Calculated properties

* PbBrF (P4/nmm): r2SCAN volume of the conventional unit cell 135.1 Å³, number of formula units Z 2
* Ba7Zr(BO3)6 (R-3): r2SCAN volume of the conventional unit cell (hexagonal axes, Z = 3) 1452 Å³
* In4Co4BiSb3 (P-43m): r2SCAN-L volume of the conventional unit cell 241.4 Å³, number of atoms in the cell 12
* pyrophanite (MnTiO3) (R-3): PET-OMat-S (machine-learned potential) (remark: not the ground state) volume of the conventional unit cell (hexagonal axes, 30 atoms) 338.4 Å³, volume per atom 11.28 Å³
* PbHgSe2 (P4/mmm): BEEF-vdW volume of the conventional unit cell 231.0 Å³, number of atoms in the cell 8
* Pt2Au (I4/mmm): MACE-MPA-0 (machine-learned potential) volume of the conventional unit cell (Z = 2) 98.79 Å³
* Cd2TeSe (Pmc21): r2SCAN+rVV10 volume of the conventional unit cell 251.2 Å³, number of formula units Z 2
* Zr2N (P-31m): r2SCAN volume of the conventional unit cell (9 atoms) 144.1 Å³
* RbCuTe3 (P-1): r2SCAN volume of the conventional unit cell 338.1 Å³, number of atoms in the cell 10, volume per atom 33.81 Å³
* Pt2CdGa (P4/mmm): HSE06 volume of the conventional unit cell 63.50 Å³, number of atoms in the cell 4
* ZnO: r2SCAN+D3 volume of the conventional unit cell 46.76 Å³, number of atoms in the cell 4
* LaAgTe (P4/nmm): HSE06 volume of the conventional unit cell 178.7 Å³, number of formula units Z 2
* VInAsF6 (P3): HSE06 volume of the conventional unit cell 195.5 Å³, number of formula units Z 1
* MnPaF6 (Fm-3m): r2SCAN+U volume of the conventional unit cell 641.6 Å³, number of atoms in the cell 32
* Cu2Ge (P-62m): r2SCAN volume of the conventional unit cell (Z = 3) 118.2 Å³
* NiSn2 (Pnma): r2SCAN+rVV10 volume of the conventional unit cell 236.5 Å³, number of formula units Z 4, volume per atom 19.71 Å³
* BaCa2Cd4Zn2 (Imma): r2SCAN volume of the conventional unit cell 943.9 Å³, number of formula units Z 4, volume per atom 26.22 Å³
* Au12Zn5Al2 (C2/m): r2SCAN volume of the conventional unit cell 640.7 Å³, number of atoms in the cell 38
* Ba2AuP (Fm-3m): r2SCAN+rVV10 volume of the conventional unit cell 478.9 Å³, number of atoms in the cell 16
* B5N3As2 (R3m): PET-MAD-S 1.6 (machine-learned potential) volume of the conventional unit cell (hexagonal axes) 264.9 Å³, number of atoms in the cell 30
* Ru2Ge (Immm): OFR2 volume of the conventional unit cell 85.59 Å³, number of formula units Z 2
* Cd2InN (P63/mmc): PBEsol volume of the conventional unit cell 148.0 Å³, number of atoms in the cell 8
* Dy2Fe5Ge8 (P-3m1): PBE volume of the conventional unit cell 234.9 Å³, number of formula units Z 1
* ZrSeS (P3m1): r2SCAN+rVV10 volume of the conventional unit cell 72.69 Å³, number of atoms in the cell 3